According to PBEsol, Zr₈H₉ in F4̄3m, #216 has a total magnetic moment of 0.00 μB per formula unit.
At the r2SCAN level, Ag2S in Fd-3m shows a total magnetic moment of 0.00 μB per formula unit.
According to r2SCAN, Sr8Ca2O9 in R-3m has a total magnetic moment of 0.00 μB per formula unit.
At the HSE06+D3(BJ) level, TaWV₂S₈ in P3m1, #156 (remark: another spin order may be lower) shows a total magnetic moment of 2.82 μB per formula unit.
At the r2SCAN level, Ca₃MgTe₂Se₂ in Pmm2, #25 shows a total magnetic moment of 0.00 μB per formula unit.
At the r2SCAN level, Mn₂FeZn in Pmm2, #25 shows a total magnetic moment of 0.00 μB per formula unit.
At the r2SCAN level, GdCuPb in P6₃/mmc, #194 shows a total magnetic moment of 0.00 μB per formula unit.
According to PBEsol, B2 LiAl has a total magnetic moment of 0.00 μB per formula unit.